DFT results

| Compound | Space group | Functional | Remark | Enthalpy of formation [eV per atom] |
|---|---|---|---|---|
| NaTbIn$_2$Cl$_6$ | P2$_1$/c | r2SCAN+rVV10 | - | -1.91 |
| InAsSe$_3$ | Cmc2$_1$ | r2SCAN+rVV10 | - | -0.40 |
| Y$_3$Cr$_8$Al$_{28}$ | C2/m | r²SCAN | - | -0.24 |
| ScHf$_8$TiN$_{12}$ | C2/m | r²SCAN | - | -1.90 |
| ReCr$_5$ | Cmmm | SevenNet-l3i5 (machine-learned potential) | - | -0.01 |
| Zr2GeAsTe2 | P-4m2 | rev-vdW-DF2 | - | -0.86 |
| Sc$_2$SnTe | I-42d | MS2 | doubtful: it includes the strain energy of another functional's geometry | -0.35 |
| Ca$_2$LaInN | P4/mmm | r2SCAN+rVV10 | - | -0.93 |
| NdGaO$_3$ | Pnma | LAK | - | -2.93 |
| CdZn5STe3Se2 | Cm | PBEsol | - | -0.51 |
| ZrCoNi$_2$P | Pmmn | r2SCAN+rVV10 | - | -0.68 |
| Ba2LaPuO6 | P21/c | r2SCAN+U | - | -3.34 |
| NpAm$_6$O$_{12}$ | R-3 | r2SCAN+U | - | -3.37 |
| PdCu$_6$Au$_{12}$ | R-3 | r²SCAN | - | -0.04 |
| ZrCu$_6$Al$_6$ | Immm | r²SCAN | - | -0.37 |
| BaCu$_2$Sn | R-3m | r²SCAN | - | -0.29 |